* NiAu6Co2 (Fmmm, No. 69): r²SCAN conventional cell volume (Z = 4) 561.9 Å³, volume per atom 15.61 Å³
* Sn2ZnIn2Mg (Ibam, No. 72): r2SCAN+D3(BJ) conventional cell volume 576.3 Å³, number of formula units Z 4
* CdI2-type hafnium(IV) telluride: r2SCAN+D3(BJ) volume of the unit cell 92.09 Å³, number of atoms in the cell 3
* ZnGa2O4 (zinc gallium oxide) (P4_122, No. 91): r²SCAN unit-cell volume (28 atoms) 287.0 Å³, volume per atom 10.25 Å³
* PtEr3 (Pnma, No. 62): r²SCAN unit cell volume 422.6 Å³, number of atoms in the cell 16
* Au (gold): r²SCAN volume of the conventional unit cell (4 atoms) 70.14 Å³, volume per atom 17.54 Å³
* Rh2CuV (Fm-3m): GGA-PBEsol cell volume V (16 atoms) 204.7 Å³, volume per atom 12.79 Å³
* In4TeSe2S (P3m1): PBE+D3(BJ) unit-cell volume 239.0 Å³, number of formula units Z 1
* Cs3As (tricesium arsenide) (Fm-3m, No. 225): HSE cell volume V 705.1 Å³, number of formula units Z 4, volume per atom 44.07 Å³
* Ta2MoW3 (Cmmm): HSE unit cell volume 196.1 Å³, number of formula units Z 2, volume per atom 16.34 Å³
* C6H4ClN3 (P-1, No. 2): PET-MAD-S 1.6+D3(BJ) (machine-learned potential) volume of the unit cell (Z = 2) 299.2 Å³
* PtZnO3 (Cmcm, No. 63): SevenNet-l3i5 (machine-learned potential) cell volume 215.4 Å³, number of formula units Z 4
* Ni2CuTi5 (P4/mmm, No. 123): GGA-PBEsol unit cell volume (16 atoms) 223.1 Å³
* Pd3P2S8 (palladium thiophosphate) (P-3m1, No. 164): r²SCAN cell volume (Z = 1) 315.6 Å³, volume per atom 24.28 Å³
* NaSr (Pm-3m, No. 221): GGA-PBEsol cell volume (2 atoms) 88.38 Å³
* Si3GeCl8 (Pm, No. 6): rVV10 unit cell volume 330.5 Å³, number of atoms in the cell 12, volume per atom 27.55 Å³
* D019 PtCo3: r²SCAN unit cell volume 95.92 Å³, number of atoms in the cell 8
* B2O3 (diboron trioxide) (P3_121, No. 152): r²SCAN cell volume 946.4 Å³, number of formula units Z 9
* Ga3Sr2Li14 (R32, No. 155): GGA-PBEsol conventional cell volume (hexagonal axes) 1170 Å³, number of formula units Z 3
* YSi2NbO8 (I-4m2): GGA-PBEsol cell volume (Z = 2) 264.2 Å³, volume per atom 11.01 Å³
* SnNaAsSe3 (P2_1/m, No. 11): r2SCAN+rVV10 unit cell volume 296.4 Å³, number of atoms in the cell 12, volume per atom 24.70 Å³
* GeSi7 (Amm2): LDA unit cell volume (16 atoms) 320.6 Å³
* Cs2LuAgI6 (Fm-3m): GGA-PBEsol unit-cell volume (Z = 4) 1634 Å³
* Al8IrTiHf (I4/mmm, No. 139): HSE unit cell volume (Z = 4) 723.1 Å³, volume per atom 16.43 Å³
* K5SbH3I (P4mm): r2SCAN+rVV10 unit cell volume (10 atoms) 296.5 Å³
* Zr2InN (P63/mmc): r²SCAN volume of the conventional unit cell (8 atoms) 139.8 Å³
* ZrHfGa2P4F2 (Imm2, No. 44): r2SCAN+D3(BJ) unit cell volume 376.8 Å³, number of formula units Z 2
* CdZn2MgCa (I-4m2, No. 119): r2SCAN+D4 volume of the conventional unit cell (Z = 2) 215.5 Å³
* SnOsSe (Pmn2_1, No. 31): vdW-DF-cx unit cell volume (Z = 2) 120.6 Å³, volume per atom 20.10 Å³
* Li2NaP (Fm-3m, No. 225): LDA unit cell volume 229.6 Å³, number of formula units Z 4
* Cu2YCsOI4 (C2/m, No. 12): r²SCAN unit cell volume (Z = 16) 4671 Å³, volume per atom 32.44 Å³
* gamma′-Co3Nb: rVV10 volume of the unit cell (4 atoms) 48.80 Å³, volume per atom 12.20 Å³